Computed values

Formula, Space group, Method, Result
Zn2InGaAs2S2, Pm, DFT (r2SCAN), magnetic moment 0.00 μB/formula unit
europium iron chloride (EuFe2Cl8), P2/c, r2SCAN+U+rVV10, total spin moment per formula unit 0.00 μB
RhCo intermetallic, P-6m2, DFT-LDA, magnetic moment 2.43 μB/formula unit
Ge3AsP2, C2/m, DFT (r2SCAN), magnetic moment 0.00 μB per formula unit